Task: estimate the PBE force theorem result for MnNi2Pt [P4/mmm] (transition: Curie).
Answer: θ_CW (magnetic force theorem) 877 K, width of the magnon spectrum from force-theorem calculations 154 meV and spin-wave stiffness D from the magnetic force theorem 371 meV Å²